Simulation summary

| Compound | Space group | Method | Result |
|---|---|---|---|
| Y4Pt3Zn | Imm2 | r2SCAN meta-GGA | ΔE<sub>hull</sub> 27 meV/atom; cohesion energy 5.46 eV atom⁻¹; DOS at the Fermi level 0.65 per eV per atom; γ<sub>band</sub> 12.16 mJ/(mol K²); density ρ 9.24 g/cm^3; formation energy per atom including spin-orbit coupling -1.070 eV atom⁻¹ |
| SrPdZn2 | Cmcm | r2SCAN meta-GGA | ΔE<sub>hull</sub> 13 meV/atom; cohesion energy 2.69 eV atom⁻¹; DOS at the Fermi level 0.54 per eV per atom; γ<sub>band</sub> 5.08 mJ/(mol K²); density ρ 6.26 g/cm^3 |
| tetragonal BaLa<sub>2</sub>CuS<sub>5</sub> | I4/mcm | r2SCAN meta-GGA | ΔE<sub>hull</sub> 46 meV/atom; cohesion energy 5.17 eV atom⁻¹; DOS at the Fermi level 0.57 per eV per atom; γ<sub>band</sub> 12.15 mJ/(mol K²); density ρ 4.94 g/cm^3 |
| monoclinic Nb<sub>3</sub>WMo<sub>6</sub> | P2<sub>1</sub>/m | r2SCAN meta-GGA | ΔE<sub>hull</sub> 11 meV/atom; cohesion energy 6.20 eV atom⁻¹; DOS at the Fermi level 0.43 per eV per atom; γ<sub>band</sub> 10.2 mJ/(mol K²); density ρ 10.59 g/cm^3; formation energy per atom including spin-orbit coupling -0.098 eV atom⁻¹ |
| monoclinic Y<sub>4</sub>PtAsS<sub>2</sub> | P2/m | r2SCAN meta-GGA | ΔE<sub>hull</sub> 71 meV/atom; cohesion energy 5.74 eV atom⁻¹; DOS at the Fermi level 0.49 per eV per atom; γ<sub>band</sub> 9.20 mJ/(mol K²); density ρ 6.22 g/cm^3; formation energy per atom including spin-orbit coupling -1.868 eV atom⁻¹ |
| orthorhombic Ti<sub>2</sub>Ge<sub>3</sub> | Cmce | r2SCAN meta-GGA | ΔE<sub>hull</sub> 124 meV/atom; cohesion energy 4.61 eV atom⁻¹; DOS at the Fermi level 0.43 per eV per atom; γ<sub>band</sub> 5.10 mJ/(mol K²); density ρ 6.21 g/cm^3 |
| tetragonal SrScHfPt<sub>2</sub> | I-4m2 | r2SCAN meta-GGA | ΔE<sub>hull</sub> 49 meV/atom; cohesion energy 5.69 eV atom⁻¹; DOS at the Fermi level 0.96 per eV per atom; γ<sub>band</sub> 11.30 mJ/(mol K²); density ρ 9.98 g/cm^3; formation energy per atom including spin-orbit coupling -0.977 eV atom⁻¹ |
| ScPd3Ga3 | R-3 | r2SCAN meta-GGA | ΔE<sub>hull</sub> 97 meV/atom; cohesion energy 4.22 eV atom⁻¹; DOS at the Fermi level 0.28 per eV per atom; γ<sub>band</sub> 4.55 mJ/(mol K²); density ρ 8.25 g/cm^3 |